triclinic Sr3Ga3N5 (P-1, no. 2)
functional: r²SCAN
gap slope with pressure: 48.2 meV/GPa
calculated gap slope with log volume: -4.90 eV
calculated least direct gap slope with log volume: -4.90 eV
hydrostatic bulk modulus: 102 GPa

orthorhombic FeB2O4 (Pbcn, no. 60), (001) surface
functional: r²SCAN
surface energy: 0.44 J/m²

tetragonal Ni4RhPt4 (I4/mmm, no. 139)
functional: r²SCAN
plasma frequency: 5.63 eV
rms Fermi velocity: 4.14 ×10⁵ m/s
resistivity times mean free path: 8.12 ×10⁻¹⁶ Ω m²
lowest plasma frequency: 5.61 eV
highest plasma frequency: 5.65 eV
resistivity times mean free path along best axis: 7.88 ×10⁻¹⁶ Ω m²

Ba3CoMn2O9 (C2/m)
functional: r²SCAN
Neel temperature: 177 K
mean field temperature: 320 K
Curie Weiss temperature: -318 K
magnon bandwidth: 67 meV

NiPtO4 (Cmmm)
functional: r²SCAN+U
electrons per atom (filled shells, Ni 3d): 8.1
band centre from the Fermi level (filled shells, Ni 3d): -3.22 eV
electrons per atom (filled shells, Pt 5d): 7.2
band centre from the Fermi level (filled shells, Pt 5d): -5.07 eV
electrons per atom (filled shells, O 2p): 4.9
band centre from the Fermi level (filled shells, O 2p): -3.67 eV

CsCu2ICl2 (P21/m)
functional: r²SCAN and r²SCAN+rVV10
static dielectric constant: 6.1

BaSrNiCu (R3m)
functional: r²SCAN+rVV10
shear modulus: 9.1 GPa
Young's modulus: 24.3 GPa
Poisson ratio: 0.33
density: 4.60 g/cm³
hydrostatic bulk modulus: 22.5 GPa
universal anisotropy index: 4.3

Li2PtH2 (Immm)
functional: r²SCAN + SOC
remark: The undoped crystal's own electrons and holes change the coefficient by 10 μV/K or more up to 10²¹ per cm³ at 300 K, up to 10²¹ at 600 K and up to 10²¹ at 900 K, and the second set's often at heavier doping and lower temperature too. Those values hang on the overlap, and on giving electrons and holes the same relaxation time. r2SCAN can close a real gap. HSE06 gives these bands no gap
undoped Seebeck coefficient (300 K): 6 μV/K
undoped Seebeck coefficient (600 K): 12 μV/K
undoped Seebeck coefficient (900 K): 14 μV/K

trigonal Hf2N2Se (P-3m1, no. 164)
functional: r²SCAN
highest phonon frequency: 710 cm-1
highest longitudinal phonon frequency at gamma: 661 cm-1
mean phonon frequency: 310 cm-1
Debye temperature of the mean phonon frequency: 596 K
widest phonon gap: 185 cm-1
zero point energy: 57.7 meV/atom

hexagonal Li6BeO4 (P63mc, no. 186)
functional: r²SCAN + SOC
valence spin splitting: 0.00 meV
conduction spin splitting: 0.00 meV

ScMgPtAg (F-43m)
functional: r²SCAN
reflectance (450 nm): 42 %
reflectance (550 nm): 45 %
reflectance (633 nm): 53 %
reflectance (650 nm): 56 %

rhombohedral PbGe2Si7 (R3m, no. 160)
functional: r²SCAN
remark: metallic, and in good metals electrons carry most of the heat; the lattice part leaves out scattering by electrons, so may be too high
lowest optical phonon at the zone centre (negative if imaginary): 41.56 cm⁻¹
mean lattice thermal conductivity at 300 K: 23.22 W/(m K)
lattice thermal conductivity across the c axis at 300 K: 31.91 W/(m K)
mean lattice thermal conductivity at 300 K with a single isotope of each element: 25.68 W/(m K)

tetragonal AgCuZnSiTe4 (I-4, no. 82), electrons as charge carriers
functional: HSE06 + SOC
Seebeck coefficient at 600 K (doping 1e+18 per cm³): -482 μV/K
Seebeck coefficient at 600 K (doping 1e+19 per cm³): -288 μV/K
Seebeck coefficient at 600 K (doping 1e+20 per cm³): -124 μV/K
Seebeck coefficient at 600 K (doping 1e+21 per cm³): -52 μV/K

monoclinic LiPbNpO5 (C2/c, no. 15)
functional: HSE
calculated least direct gap: 2.95 eV
calculated band gap with spin-orbit coupling: 2.58 eV
calculated least direct gap with spin-orbit coupling: 2.58 eV

tetragonal HfCuSn2 (P4/nmm, no. 129)
functional: r²SCAN
unscreened plasma energy of free electrons: 4.69 eV
least unscreened plasma energy over polarisations: 3.85 eV
lowest plasmon: 14.44 eV
sunlight absorbed by an opaque piece: 42 %
daylight through a 10 nm film: 19 %
width of hyperbolic range: 0.00 eV

BaY4Si5O17 (P21/m), Ba vacancy
functional: r²SCAN with HSE06 band edges
unpaired electrons (charge +2): 0.00
unpaired electrons (charge -1): 1
unpaired electrons (charge -2): 0.00

La6As2Se3S (C2/m)
functional: r²SCAN+rVV10
remark: metallic, and in good metals electrons carry most of the heat
bulk over shear modulus: 1.82
longitudinal sound speed: 4.61 km/s
transverse sound speed: 2.59 km/s
mean sound speed: 2.89 km/s
Debye temperature: 283 K
minimum lattice thermal conductivity: 0.59 W/(m K)

orthorhombic Ag2GeTe2S (Cmc21, no. 36), valence-band holes
functional: HSE06 + SOC
Seebeck coefficient at 600 K (doping 1e+18 per cm³): 597 μV/K
Seebeck coefficient at 600 K (doping 1e+19 per cm³): 438 μV/K
Seebeck coefficient at 600 K (doping 1e+20 per cm³): 245 μV/K
Seebeck coefficient at 600 K (doping 1e+21 per cm³): 89 μV/K

tetragonal CaZn4Ge3 (P4/mmm, no. 123)
functional: BEEF-vdW
density of states within about 0.4 eV of the Fermi level: 0.201 states/eV per atom

tetragonal Sr2YbSbBr3 (P4/mmm, no. 123)
functional: r²SCAN+rVV10
energy above hull: 73 meV/atom
cohesive energy: 3.84 eV/atom
density: 4.78 g/cm³
formation energy with spin-orbit coupling: -1.912 eV/atom

orthorhombic Lu2S2Se (Immm, no. 71)
functional: optB88-vdW
formation energy: -2.12 eV per atom

rhombohedral CaCo (R-3m, no. 166)
functional: r²SCAN+rVV10
largest spin moment within a sphere: 1.63 μB

BiPtTe (P3m1)
functional: r²SCAN+rVV10
interband ε2 (3 eV): 12
interband ε2 (5 eV): 6.9

tetragonal CeTeCl (P4/nmm, no. 129), (100) surface, 4.4-Å-thick slab
functional: GGA-PBEsol
largest spin moment on one atom: 0.991 μB

orthorhombic VCoAs (Pnma, no. 62)
functional: r²SCAN
hole mass (along b): 1.3 m_e
hole mass (along c): 2.6 m_e
hole mass (along a): 5.0 m_e

rhombohedral Ta6Zn7 (R-3m, no. 166)
functional: r²SCAN
magnetic moment: 0.00 μB per atom

Ca3In2As4 (Pnnm), As on In's site
functional: r²SCAN+rVV10 with HSE06 band edges
remark: further charges may be stable
unpaired electrons (charge +1): 1
unpaired electrons (charge 0): 0.00
unpaired electrons (charge -2): 0.00

monoclinic TaNb6W3 (P21/m, no. 11), (010) surface
functional: r²SCAN
surface energy: 2.62 J/m²

orthorhombic La3NiGa8Al2 (Pmmm, no. 47)
functional: r²SCAN
permittivity at 633 nm (ε1): 3.7
permittivity at 633 nm (ε2): 23

orthorhombic BaSr2CdTe4 (Cmmm, no. 65)
functional: GGA-PBEsol
remark: doubtful
mean electronic relative permittivity: 8.112
long-wavelength refractive index (mean over directions): 2.848

HfSnS3 (Pnma), F on S's site, site 4c at 0.17 0.25 0.49
functional: r²SCAN+rVV10 with HSE06 band edges
transition level above valence band (+1/0): 1.65 eV
transition level below conduction band (+1/0): 0.02 eV

monolayer α-In2Se3 (octahedral In down) on TaC(100)
functional: r²SCAN+rVV10
remark: the sheet didn't stay whole
unrelaxed work of separation: 1.395 J/m²
spacing: 2.776 Å
work function of the contact: 3.642 eV